First-principles data

With DFT-r2SCAN, we obtain for Ca2FeReO6 (space group P21/c) a total magnetic moment per atom of 0.3 Bohr magnetons per atom. When Ca2FeReO6 (P21/c) is measured, the saturation moment per atom is 0.22 μB (double perovskite, 4.2 K, at 5 T).
Calculations on Ag2BeSnSe4 (space group I-4) with DFT-r2SCAN yield a total magnetic moment per atom of 0.0 Bohr magnetons per atom.
Calculations on Ba7HoCu16O16 (space group I-42m) with r2SCANh (remark: 4f moments left out) yield a total magnetic moment per atom of 0.0 Bohr magnetons per atom.
With DFT (LDA), we obtain for PbFe4As10O22 (space group P-1) (remark: not the ground state) a total magnetic moment per atom of 0.4 Bohr magnetons per atom.
With LDA (VWN), we obtain for MnPd2In (space group Fm-3m) (biaxial ε∥ = +1%, (001) plane) a total magnetic moment per atom of 1.0 Bohr magnetons per atom.
Calculations on GeSiB5 (space group C2) with r2SCAN+rVV10 yield a total magnetic moment per atom of 0.0 Bohr magnetons per atom.
Calculations on K3In3RuO8 (space group R-3m) with DFT-r2SCAN yield a total magnetic moment per atom of 0.1 Bohr magnetons per atom.